Calculated properties

Compound  Symmetry  Case  Functional  Remark  Surface energy [J/m2]
K3As  P63/mmc  (0001) surface, ending in K over KAs  r2SCAN+rVV10  -  0.3
ZrTi3CrMn3Fe4(010) surface  #6  -  r²SCAN  -  2.2
BiMnO3(100) surface  #62  2 O termination above Bi  r²SCAN  -  0.7
Ta9Ir8AuIn2Sn7(001) surface  #119  -  r²SCAN  -  1.7
KHg2F5(102) surface  #14  -  r²SCAN  -  0.4
WAlB(010) surface  #63  -  r²SCAN  -  2.1
Sr3Sn4Sb(112) surface  #36  -  r2SCAN+rVV10  -  0.6
Nb4NiGe(100) surface  #97  NSP calculation  r²SCAN  -  2.7
ZrAuGa(0001) surface  #187  -  GGA-PBEsol  -  1.7
W2MoTc(221) surface  #225  -  GGA-PBEsol  -  3.5
SbTe2(11-20) surface  #164  -  r2SCAN+rVV10  perhaps lowered by a distortion  0.3
As2SeS2(01-18) surface  #166  -  r2SCAN+rVV10  perhaps lowered by a distortion  0.2